Computed values

r²SCAN+rVV10 predicts that LaSr3Ge4O12 in #229 has a polarization contrast in reflectance at 633 nm of 0 points, a mean imaginary relative permittivity ε″ due to interband transitions in the 800–2500 nm range of 0.0, a spectrally averaged (700–1350 nm) volume-normalised absorption of a small nanosphere in water of 36.3 μm² per μm³ and a spectrally averaged (400–700 nm) volume-normalised absorption of a small nanosphere in water of 1.3 μm² per μm³. r²SCAN+rVV10 gives Bi5S7 in #12 a polarization contrast in reflectance at 633 nm of 6 points, a mean imaginary relative permittivity ε″ due to interband transitions in the 800–2500 nm range of 8.7, a spectrally averaged (700–1350 nm) volume-normalised absorption of a small nanosphere in water of 5.0 μm² per μm³ and a spectrally averaged (400–700 nm) volume-normalised absorption of a small nanosphere in water of 5.2 μm² per μm³. r2SCAN predicts that Ba7Bi8O24 in Pm-3m has a polarization contrast in reflectance at 633 nm of 0 points, a mean imaginary relative permittivity ε″ due to interband transitions in the 800–2500 nm range of 1.0, a spectrally averaged (700–1350 nm) volume-normalised absorption of a small nanosphere in water of 39.2 μm² per μm³ and a spectrally averaged (400–700 nm) volume-normalised absorption of a small nanosphere in water of 7.8 μm² per μm³.